Calculated properties

[SevenNet-l3i5 (machine-learned potential)] otavite (CdCO3) [R-3c]: cell volume V (hexagonal axes) = 361.7 Å³, number of atoms in the cell = 30
[vdW-DF-cx] rock-salt SnSe: conventional cell volume (8 atoms) = 213.5 Å³
[HSE06] wurtz-stannite Ag₂CdGeS₄: unit-cell volume (Z = 2) = 371.7 Å³, volume per atom = 23.23 Å³
[HISS] CoCuIn [#107]: cell volume = 83.05 Å³, number of atoms in the cell = 6